First-principles data

Calculations on Ti3MoRu2 (P4/mmm) with PBEsol+DMFT yield a Sommerfeld coefficient γ of 10.392 mJ/(mol K²). With PBEsol+DMFT, we obtain for NbMnRuGa (F-43m) a Sommerfeld coefficient γ of 24.952 mJ/(mol K²). With PBEsol+DMFT, we obtain for LaScPd2InGa (Cm) a Sommerfeld coefficient γ of 12.576 mJ/(mol K²). Calculations on TiHf2B6 (P6/mmm, no. 191) (in the unit cell of ScHf2B6) with PBEsol+DMFT yield a Sommerfeld coefficient γ of 2.439 mJ/(mol K²). Calculations on Sc2Rh4TlAl (P4/mmm) with PBEsol+DMFT yield a Sommerfeld coefficient γ of 5.624 mJ/(mol K²). Calculations on Co4Ni2Pd3 (Immm, no. 71) with PBEsol+DMFT yield a Sommerfeld coefficient γ of 310.05 mJ/(mol K²). With PBEsol+DMFT, we obtain for Zr2CrWTa4C8 (P-1, no. 2) (-1.5% (001) biaxial strain) a Sommerfeld coefficient γ of 31.98 mJ/(mol K²). With PBEsol+DMFT, we obtain for TiCo2PtAl2 (Amm2, no. 38) a Sommerfeld coefficient γ of 19.710 mJ/(mol K²).